Computed values

Compound & Symmetry & Case & Method & Remark & Result & experimental value \\
\hline
TiSiC2 & P-4m2 & neutral C vacancy (next to 2 Si and 2 Ti), 32-atom cell & HSE06 hybrid DFT & doubtful & calculated widest gap in the density of states around E$_{F}$ 0.504 eV; net spin magnetic moment per cell 0.000 μ_B & - \\
orthorhombic Cr$_{2}$O$_{4}$Ti & Fddd & neutral interstitial O (O$_{\mathrm{i}}$), 28-atom simulation cell & HSE06 hybrid DFT & - & calculated widest gap in the density of states around E$_{F}$ 1.076 eV; calculated HOMO-LUMO gap 1.076 eV; net spin magnetic moment per cell 0.000 μ_B; largest on-site spin moment 3.165 μ_B & - \\
Ba3SrTa2O9 & P63/m & - & HSE06 hybrid DFT & - & calculated widest gap in the density of states around E$_{F}$ 5.694 eV; calculated HOMO-LUMO gap 5.694 eV & - \\
orthorhombic Ag$_{3}$NbS$_{2}$Se$_{2}$ & Cmm2 & Nb-site Sb (SbNb), 1 in every 4 substituted & DD-r2SCANH & - & calculated widest gap in the density of states around E$_{F}$ 2.606 eV; calculated HOMO-LUMO gap 2.606 eV & - \\
monoclinic F$_{2}$K$_{2}$O$_{5}$P$_{2}$ & C2/c & - & r2SCAN+D4 & - & calculated widest gap in the density of states around E$_{F}$ 6.020 eV; calculated HOMO-LUMO gap 6.020 eV & - \\
orthorhombic CdMgS$_{2}$ & Pmc2$_{1}$ & neutral antisite Cd on the Mg sublattice (CdMg), 32-atom simulation cell & HISS & - & calculated widest gap in the density of states around E$_{F}$ 3.634 eV; calculated HOMO-LUMO gap 3.634 eV & - \\
monoclinic Al$_{5}$As$_{2}$Sb$_{3}$ & Cm & neutral Al monovacancy (VAl) (site 2 of 5), 70-atom simulation cell & MS1 & - & calculated widest gap in the density of states around E$_{F}$ 1.422 eV; calculated HOMO-LUMO gap 0.000 eV & - \\
triclinic Ba$_{2}$SSe$_{3}$ & P1 & S-site N (NS), 25% N substitution & HSE06 hybrid DFT & - & calculated widest gap in the density of states around E$_{F}$ 1.489 eV; calculated HOMO-LUMO gap 1.489 eV; net spin magnetic moment per cell 1 μ_B; largest on-site spin moment 0.572 μ_B & - \\
AgBiW2O8 & C2/m & neutral O interstitial, 24-atom cell & HSE06 hybrid DFT & - & calculated widest gap in the density of states around E$_{F}$ 3.750 eV; calculated HOMO-LUMO gap 3.750 eV & - \\
As2SSe2 & C2/m & - & HISS & - & calculated widest gap in the density of states around E$_{F}$ 1.360 eV; calculated HOMO-LUMO gap 1.360 eV & As2SSe2 (amorphous): optical gap = 1.62 eV (298 K, glass; edge at 15% transmission, 0.178 cm thick (absorption about 8 cm-1), optical transmission) \\
zinc-blende GaN & F-43m & - & DD-RSH-CAM & - & calculated widest gap in the density of states around E$_{F}$ 3.491 eV; calculated HOMO-LUMO gap 3.491 eV & band gap = 3.23 eV (β, 300 K, direct) \\
monoclinic AuCsSeTe$_{2}$ & C2/c & - & DD-RSH-CAM & - & calculated widest gap in the density of states around E$_{F}$ 1.489 eV; calculated HOMO-LUMO gap 1.489 eV & - \\
chalcopyrite zinc silicon arsenide & - & Zn-site Pb (PbZn), 1 in every 10 substituted & DFT-LDA & - & calculated widest gap in the density of states around E$_{F}$ 0.437 eV; calculated HOMO-LUMO gap 0.237 eV & undoped ZnSiAs2 (chalcopyrite, I-42d): band gap = 1.7 eV (298 K) \\
orthorhombic AsGa$_{8}$P$_{7}$ & Fmm2 & Ga-site Si (SiGa) (site 4 of 4), 1 in every 24 substituted & r2SCAN+D3(BJ) & - & calculated widest gap in the density of states around E$_{F}$ 1.669 eV; calculated HOMO-LUMO gap 0.000 eV & - \\
trigonal Mg$_{2}$Sb$_{2}$Zn & P3m1 & - & HSE06 hybrid DFT & - & calculated widest gap in the density of states around E$_{F}$ 0.260 eV; calculated HOMO-LUMO gap 0.260 eV & - \\
monoclinic Cd$_{4}$S$_{7}$TeZn$_{4}$ & Pm & - & evGW@r2SCAN & - & calculated widest gap in the density of states around E$_{F}$ 1.650 eV; calculated HOMO-LUMO gap 1.650 eV & - \\